tetragonal Al2TeS [P4/mmm] by r2SCAN (remark: doubtful) => volume of the unit cell 85.82 Å³, number of formula units Z 1
tetragonal STO [P4mm] by MACE-MPA-0 (machine-learned potential) => unit cell volume 61.73 Å³, number of atoms in the cell 5, volume per atom 12.35 Å³
tetragonal Au2BaBP [I4mm] by r2SCAN => cell volume (Z = 2) 229.0 Å³, volume per atom 22.90 Å³
tetragonal Zr2SnSrO6 [P4/mmm] by PBEsol => cell volume V (Z = 1) 141.1 Å³
CsSc3Au2Te6 [C2/m] by SevenNet-0 (machine-learned potential) => unit-cell volume (24 atoms) 753.7 Å³, volume per atom 31.40 Å³
tetragonal ScLuO2Br2 [P4mm] by PBE+D3(BJ) => cell volume 111.4 Å³, number of atoms in the cell 6
TiZr3N4 [I4/mmm] by r2SCAN => volume of the conventional unit cell 184.0 Å³, number of atoms in the cell 16
monoclinic Fe4ZnF12 [C2/m] by r²SCAN+U => unit cell volume (Z = 2) 448.1 Å³, volume per atom 13.18 Å³
tetragonal Co2Rh3 [I4/mmm] by PET-OMat-S (machine-learned potential) => volume of the unit cell 128.2 Å³, number of formula units Z 2, volume per atom 12.82 Å³
SbSBr [Pnma] by r²SCAN+rVV10 => volume of the unit cell 321.5 Å³, number of atoms in the cell 12
defect chalcopyrite cadmium thiogallate by HSE06 => unit-cell volume 323.5 Å³, number of formula units Z 2, volume per atom 23.11 Å³
tetragonal TiZrSr3O7 [I4mm] by PBEsol => volume of the conventional unit cell 332.2 Å³, number of formula units Z 2
zinc(II) selenide by SevenNet-0+D3(BJ) (machine-learned potential) => volume of the conventional unit cell 181.9 Å³, number of formula units Z 4
trigonal SnSi2Ge3 [P3m1] by PBE => unit-cell volume (6 atoms) 147.4 Å³
niobium metal by rev-vdW-DF2 => volume of the unit cell (2 atoms) 36.04 Å³
monoclinic molybdenum diphosphide [C2/m] by PBEsol => volume of the conventional unit cell (12 atoms) 171.9 Å³
Sc2HfNi4Ge2Si2 [Immm] by r2SCAN => unit-cell volume 314.8 Å³, number of atoms in the cell 22
trigonal Sr3O2Se [P-3m1] by PBEsol => volume of the unit cell 123.8 Å³, number of atoms in the cell 6, volume per atom 20.63 Å³
trigonal lithium aluminum oxide [P3m1] by MACE-MPA-0 (machine-learned potential) => unit cell volume 41.35 Å³, number of formula units Z 1
Zr2CSn MAX phase by PET-OMAD-S (machine-learned potential) => volume of the unit cell 140.6 Å³, number of formula units Z 2
InGa2AlP4 [I-4] by PET-OMAD-S (machine-learned potential) => unit cell volume 342.5 Å³, number of formula units Z 2
monoclinic VSr2N3 [C2/c] by HSE06 => unit cell volume (Z = 8) 766.0 Å³
rock-salt thulium arsenide [Fm-3m] by PBEsol => cell volume 180.8 Å³, number of formula units Z 4, volume per atom 22.60 Å³
cubic MoNb [Fd-3m] by PBEsol+SOC => cell volume 260.2 Å³, number of atoms in the cell 16